{"compound": "wurtzite MgTe", "space_group": "P63mc", "method": "PET-OMAD-S (machine-learned potential)", "cell volume [Å³]": 133.3, "number of atoms in the cell": 4}
{"compound": "B2 TiRu", "method": "DFT (r2SCAN)", "volume of the unit cell (2 atoms) [Å³]": 28.84, "volume per atom [Å³]": 14.42}
{"compound": "CsK2Mg4Ga4(NO)F24·H2O", "space_group": "P1", "method": "DFT (r2SCAN)", "unit cell volume (Z = 1) [Å³]": 544.8}
{"compound": "La2Ir6Zn", "space_group": "P-3m1, trigonal", "method": "DFT (r2SCAN)", "volume of the unit cell (9 atoms) [Å³]": 166.5}
{"compound": "CdHg4Se5", "space_group": "I-4m2, tetragonal", "method": "Stillinger-Weber (force field)", "volume of the unit cell [Å³]": 561.1, "number of formula units Z": 2, "volume per atom [Å³]": 28.05}
{"compound": "Ti2PtSi2", "space_group": "P4/mbm, tetragonal", "method": "DFT (r2SCAN)", "cell volume [Å³]": 146.9, "number of atoms in the cell": 10}
{"compound": "gamma-MnS", "space_group": "P6_3mc, hexagonal", "method": "DFT (r2SCAN)", "unit cell volume [Å³]": 85.56, "number of formula units Z": 2, "volume per atom [Å³]": 21.39}
{"compound": "DySb3Se4S2", "space_group": "P21/m", "method": "r2SCAN+rVV10", "unit cell volume [Å³]": 513.6, "number of atoms in the cell": 20}
{"compound": "FePt2Cd", "space_group": "P4/mmm, tetragonal", "method": "SOGGA", "volume of the unit cell [Å³]": 59.53, "number of formula units Z": 1, "volume per atom [Å³]": 14.88}
{"compound": "La4In5O13", "space_group": "Pbam, orthorhombic", "method": "DFT (r2SCAN)", "unit cell volume (44 atoms) [Å³]": 625.2}
{"compound": "MoPb2", "space_group": "P6422", "method": "DFT (LDA)", "conventional cell volume (9 atoms) [Å³]": 192.3}
{"compound": "In2PbGeI4Br2", "space_group": "Cm, monoclinic", "method": "HISS", "unit cell volume (20 atoms) [Å³]": 797.6}
{"compound": "Pb2CdSnTe4", "space_group": "P4mm, tetragonal", "method": "DFT (r2SCAN)", "cell volume V (8 atoms) [Å³]": 261.1}
{"compound": "HfTi3Bi2P2", "space_group": "P3m1", "method": "DFT-PBEsol", "volume of the conventional unit cell (8 atoms) [Å³]": 151.0}
{"compound": "Zr6WIr5", "space_group": "Immm, orthorhombic", "method": "DFT (r2SCAN)", "cell volume V [Å³]": 430.1, "number of formula units Z": 2}
{"compound": "Mn7Fe", "space_group": "Fm-3m, cubic", "method": "DFT (r2SCAN)", "cell volume V (Z = 4) [Å³]": 430.7}
{"compound": "AlTaO4", "space_group": "Cmcm, orthorhombic", "method": "DFT-PBEsol", "volume of the unit cell (24 atoms) [Å³]": 284.9}
{"compound": "IrSi2", "space_group": "C2/m", "method": "DFT (r2SCAN)", "unit cell volume [Å³]": 177.4, "number of atoms in the cell": 12}
{"compound": "Ta2MoOs", "space_group": "Fm-3m, cubic", "method": "DFT (r2SCAN)", "unit cell volume [Å³]": 259.4, "number of atoms in the cell": 16}
{"compound": "LaNbO4", "space_group": "Cmc2_1, orthorhombic", "method": "hybrid DFT (HSE06)", "cell volume [Å³]": 326.7, "number of formula units Z": 4, "volume per atom [Å³]": 13.61}
{"compound": "SnGeO4", "space_group": "F-43m, cubic", "method": "rigid-ion Morse (force field)", "unit cell volume [Å³]": 592.2, "number of formula units Z": 4, "volume per atom [Å³]": 24.68}
{"compound": "RhPt3", "space_group": "P4/mmm", "method": "hybrid DFT (HSE06)", "volume of the conventional unit cell (Z = 1) [Å³]": 58.98}
{"compound": "TlCdVO4", "space_group": "P2_1/m, monoclinic", "method": "r2SCAN+rVV10", "unit-cell volume (Z = 2) [Å³]": 231.8, "volume per atom [Å³]": 16.56}
{"compound": "CaPd2P2", "space_group": "P4/mmm", "method": "DFT (r2SCAN)", "unit cell volume (Z = 1) [Å³]": 84.35}